DFT results

PBE+D3 run on double perovskite Cs2NaFeCl6 [Fm-3m] finished: unit cell volume = 1107 Å³, number of formula units Z = 4
MACE-MPA-0 (machine-learned potential) run on AgInTe2 [P2_1, no. 4] finished: unit cell volume = 562.4 Å³, number of formula units Z = 4, volume per atom = 35.15 Å³
r2SCAN+rVV10 run on UNBr [P63/mmc] finished: unit cell volume (Z = 2) = 121.1 Å³, volume per atom = 20.18 Å³
GGA-PBEsol run on CeCuHf2N4 [Cmcm] finished: unit cell volume = 383.0 Å³, number of formula units Z = 4
r2SCAN+rVV10 run on VO2Br [P2_1/m, no. 11] finished: unit cell volume (Z = 2) = 140.5 Å³
PET-MAD-S 1.6 (machine-learned potential) run on Na3LuBrCl5 [P1, no. 1] finished: unit cell volume (10 atoms) = 266.1 Å³
r2SCAN+rVV10 run on CrWHS4 [P3m1, no. 156] finished: unit cell volume (Z = 1) = 115.3 Å³
GGA-PBEsol run on Mg3CdRh4Ge2 [Cm] finished: unit cell volume (20 atoms) = 336.4 Å³
GAM run on Zr2CoSi2 [C2/m, no. 12] finished: unit cell volume = 304.3 Å³, number of atoms in the cell = 20
r²SCAN run on Sc4SiGeS2 [Cmmm] finished: unit cell volume = 309.3 Å³, number of formula units Z = 2
HSE run on BaCuAlSi2 [I-4m2, no. 119] finished: unit cell volume (10 atoms) = 198.5 Å³
PET-OMat-S (machine-learned potential) run on YGa2Al3N6 [Cm] finished: unit cell volume (24 atoms) = 292.1 Å³